r2SCAN run on ordered Sc0.2In0.6Al0.2N in R3m finished: unit cell volume (hexagonal axes, 30 atoms) = 429.8 Å³
r2SCAN run on YGeS in P4/nmm finished: unit cell volume = 125.5 Å³, number of formula units Z = 2
r2SCAN run on barium manganese ruthenium phosphide BaMnRuP2 in P4/nmm finished: unit-cell volume = 206.0 Å³, number of atoms in the cell = 10
TM run on Sc-Hf compound ScHf4 in I4/m finished: unit cell volume = 221.2 Å³, number of formula units Z = 2
r2SCAN+rVV10 run on barium silver phosphide BaAgP in P6_3/mmc finished: unit-cell volume (Z = 2) = 154.3 Å³
PBEsol run on FeCoPtNi in Pmm2 finished: unit cell volume (Z = 1) = 47.75 Å³
r2SCAN run on tin nitride Sn4N in Cmmm finished: volume of the unit cell (10 atoms) = 230.9 Å³, volume per atom = 23.09 Å³
r2SCAN run on Fe-Co-Ga compound FeCo4Ga5 in R-3m finished: volume of the conventional unit cell (hexagonal axes, 30 atoms) = 354.6 Å³, volume per atom = 11.82 Å³
r2SCAN run on monoclinic cesium dihydrogen phosphate in P2_1/m finished: unit cell volume = 232.2 Å³, number of atoms in the cell = 16
SevenNet-0 (machine-learned potential) run on InAlO3 in Cm finished: volume of the conventional unit cell = 236.7 Å³, number of atoms in the cell = 20
PBEsol run on Mo2SiC in Imm2 finished: unit-cell volume = 94.22 Å³, number of formula units Z = 2
r2SCAN run on manganese iron silicide MnFeSi2 in P2_1 finished: unit cell volume (Z = 4) = 181.4 Å³
r2SCAN+rVV10 run on barium iridium phosphide BaIrP in P2_13 finished: conventional cell volume (12 atoms) = 271.4 Å³
MACE-MPA-0 (machine-learned potential) run on Pt2NiAl in P4/mmm finished: volume of the conventional unit cell (Z = 1) = 55.41 Å³
PBE run on BiSbO4 in P-4m2 finished: unit-cell volume (6 atoms) = 79.74 Å³
PBEsol run on Mn2PI in P3m1 (remark: not the ground state) finished: unit cell volume (Z = 1) = 90.92 Å³